Computed values

Fe₂GaB₂H (space group Cmmm) | r²SCAN | unit-cell volume (Z = 2) 98.28 Å³
LiSc2NbO6 (space group R3) | PBEsol | cell volume V (hexagonal axes) 342.2 Å³ | number of atoms in the cell 30
Pd₄AgAu₃Zn₂ (space group Amm2) | PET-OMAD-S (machine-learned potential) | unit cell volume (20 atoms) 301.9 Å³
Sc₁₂SbAsSe₁₀ (space group C2/m) | PBEsol | volume of the unit cell (Z = 2) 966.0 Å³ | volume per atom 20.12 Å³
Na₃I₂Cl (space group Immm) | r2SCAN+rVV10 | volume of the conventional unit cell 348.7 Å³ | number of atoms in the cell 12
La₃Co₂In₄ (space group P-6) | r²SCAN | volume of the unit cell 222.7 Å³ | number of atoms in the cell 9
ScGaN₂ (space group R-3m) | r²SCAN | volume of the conventional unit cell (hexagonal axes) 124.4 Å³ | number of formula units Z 3 | volume per atom 10.37 Å³
tetragonal TiH₂ | revPBE | unit-cell volume (Z = 2) 43.98 Å³ | volume per atom 7.329 Å³